Compound & Symmetry & Method & Result \\
\hline
Ti5Li4O12 & Imma & HSE06 & unit cell volume (84 atoms) 869.4 Å³ \\
K2GeMoN4 & I-4 & MACE-MPA-0 (machine-learned potential) & unit cell volume 277.5 Å³; number of atoms in the cell 16 \\
ZnCuRhSc & F-43m & r²SCAN & unit cell volume 235.6 Å³; number of atoms in the cell 16 \\
Sn4CdTe5 & I4 & PBEsol & unit cell volume 603.7 Å³; number of atoms in the cell 20; volume per atom 30.18 Å³ \\
RbGaGeBr6 & P312 & MS0 & unit cell volume 323.1 Å³; number of atoms in the cell 9 \\
GdBi11O30S6 & P1 & r²SCAN & unit cell volume (Z = 1) 680.6 Å³; volume per atom 14.18 Å³ \\
OsFeTlO6 & P312 & r2SCAN+U & unit cell volume 109.1 Å³; number of formula units Z 1 \\
SrMnO3 & Pm-3m & r2SCAN+U & unit cell volume 54.80 Å³; number of atoms in the cell 5 \\
PtZrS2Se2 & P-3m1 & rev-vdW-DF2 & unit cell volume (6 atoms) 133.1 Å³; volume per atom 22.18 Å³ \\
CoHf2Si2 & C2/m & PBEsol & unit cell volume (Z = 4) 302.9 Å³; volume per atom 15.15 Å³ \\
NiCoFe2 & P4/mmm & LDA & unit cell volume (4 atoms) 42.29 Å³ \\
Cu2Ca2SbAs & Imma & OFR2 & unit cell volume 496.1 Å³; number of formula units Z 4; volume per atom 20.67 Å³ \\
Cu2K2SSe & Amm2 & MACE-MPA-0+D3(BJ) (machine-learned potential) & unit cell volume 327.6 Å³; number of formula units Z 2 \\
kyawthuite (bismuth antimonate) & C2/c & HSE06 & unit cell volume (24 atoms) 317.8 Å³; volume per atom 13.24 Å³ \\
NbTaN2 & Pmm2 & MACE-MPA-0 (machine-learned potential) & unit cell volume (4 atoms) 43.62 Å³ \\
MgBeO2 & P3m1 & SevenNet-0 (machine-learned potential) & unit cell volume 38.15 Å³; number of formula units Z 1; volume per atom 9.539 Å³ \\